Simulation summary

MgZn4O5 (I-4m2, tetragonal) | PET-MAD-S 1.6 (machine-learned potential) | unit cell volume (20 atoms): 236.0 Å³
ScAg3AsPO8 (Cm, monoclinic) | HSE | conventional cell volume: 368.5 Å³ | number of atoms in the cell: 28
VPbS2 (P63/mmc, hexagonal) | rev-vdW-DF2 | unit cell volume: 164.5 Å³ | number of formula units Z: 2
fcc Fe (Fm-3m, cubic) | PET-OMat-S (machine-learned potential) (remark: not the ground state) | volume of the conventional unit cell: 41.33 Å³ | number of atoms in the cell: 4 | volume per atom: 10.33 Å³
HfZrCl8 (P2, monoclinic) | PBE+D3(BJ) | cell volume (10 atoms): 274.8 Å³
CaAl3GeS5 (P-3m1) | r²SCAN | volume of the unit cell (20 atoms): 454.8 Å³
Nb2MoN3 (P-6m2) | GGA-PBEsol | unit cell volume: 122.8 Å³ | number of atoms in the cell: 12 | volume per atom: 10.23 Å³
CdHgZnS3 (Cm, monoclinic) | Stillinger-Weber (force field) | unit cell volume: 277.3 Å³ | number of formula units Z: 2
FeZn12 (Im-3, cubic) | PET-OMat-S (machine-learned potential) | cell volume V: 391.1 Å³ | number of atoms in the cell: 26
Na2LaSbTe4 (P2/m) | HSE | conventional cell volume: 266.1 Å³ | number of atoms in the cell: 8 | volume per atom: 33.27 Å³
V7S8 (P3121, trigonal) | r²SCAN | conventional cell volume: 729.5 Å³ | number of formula units Z: 3 | volume per atom: 16.21 Å³
CsMgCl3 (R-3m, rhombohedral) | SevenNet-0 (machine-learned potential) | unit cell volume (hexagonal axes, 45 atoms): 1297 Å³